Calculated properties

According to r2SCAN meta-GGA, the (210) surface of strontianite (SrCO3) (Pnma) has a surface energy of 0.55 J/m².
At the r²SCAN+rVV10 with HSE06 band edges level, interstitial H in HgCd2Te2Se (Cmc2_1, #36) shows a transition level above valence band (+1/0) of 1.00 eV and a transition level below conduction band (+1/0) of 0.01 eV.
At the r²SCAN+rVV10 level, Ca3GeSe4 (Pmm2, #25) shows a rms displacement at 298 K (Se, a) of 0.096 Å, a rms displacement at 298 K (Se, b) of 0.098 Å and a rms displacement at 298 K (Se, c) of 0.098 Å.
At the r²SCAN+SOC level, Ge2SeS3 (Cm) shows a valence spin splitting of 5 meV and a conduction spin splitting of 0.00 meV.
According to r2SCAN meta-GGA, NdFe4Al8(110) (I4/mmm, #139) (outermost layer half a plane of Al, subsurface 2 Al and 2 Fe and, on the other side, outermost layer half a plane of Al, subsurface NdFe2) has a mean surface energy of 1.93 J/m² and a mean tensile surface stress averaged over directions of 1.4 N/m.
According to HSE06 hybrid DFT, Mg at the In position in ZnInAsTe (R3m, #160) has a transition level above valence band (0/-1) of 0.04 eV and a transition level below conduction band (0/-1) of 0.98 eV.
At the r2SCAN meta-GGA level, Co5Ir (Pmmn) shows a plasma frequency of 5.66 eV, a rms Fermi velocity of 4.61 ×10⁵ m/s, a resistivity times mean free path of 8.29 ×10⁻¹⁶ Ω m², a lowest plasma frequency of 5.61 eV, a highest plasma frequency of 5.76 eV and a resistivity times mean free path along best axis of 7.60 ×10⁻¹⁶ Ω m².
At the r2SCAN meta-GGA level, Sr3Mg7Pd4 (C2/m, #12) shows an absorption of a small sphere in water (400 to 700 nm) of 32 μm²/μm³ and an absorption of a small sphere in water (700 to 1350 nm) of 3.8 μm²/μm³.
At the r2SCAN meta-GGA level, PtAu3Ga2 (Cmc2_1, #36) shows a nearest neighbours (Pt–Ga) of 2.52 Å and a nearest neighbours (Au–Ga) of 2.57 Å.
According to r2SCAN meta-GGA, ZrRu2Zn (P4/mmm, #123) has a quadrupole coupling size (Ru) of 78.8 MHz, a highest NQR line (Ru) of 23.2 MHz, a field gradient Vzz (Zn) of 0.47 ×10²¹ V/m², a field gradient's asymmetry (Zn) of 0.00, a quadrupole coupling size (Zn) of 1.39 MHz and a highest NQR line (Zn) of 0.416 MHz.
According to PBEsol+D3, hexagonal diamond (carbon) (remark: doubtful: it includes the strain energy of another functional's geometry) has an energy relative to the C2/m structure of -205.5 meV/atom.
At the r²SCAN with HSE06 band edges level, a Zn self-interstitial in CdZn4O5 (I-4m2, #119) (Δμ at the growth limit of lowest defect ΔHf) (remark: further charges may be stable) shows a formation energy with Fermi level at valence band top (charge 0) of 2.20 eV.
According to r2SCAN meta-GGA, Cu2FeGeSe4 (I-42m, #121) has an electrons per atom (filled shells, Ge 4p) of 2.2, an electrons per atom (filled shells, Se 4p) of 4.7 and a band centre from the valence band top (filled shells, Se 4p) of -3.79 eV.
According to r²SCAN shifted to the HSE06 gap+SOC, Sr2Bi2O5 (Ima2, #46) has a calculated onset above band gap of 0.10 eV, an onset of direct absorption at 10 per μm of 3.11 eV, a direct absorption at 589 nm of 0.00 per μm and an efficiency of an ideal solar cell 0.5 μm thick by direct absorption of 15.9 %.
According to HSE06 hybrid DFT, Na3Cr2PaSe6 (C2/m, #12) has a calculated least direct gap of 0.67 eV.
At the r²SCAN+U level, TlNpSnBr6 (P-31c, #163) shows a net magnetic moment of 0.44 μB per atom.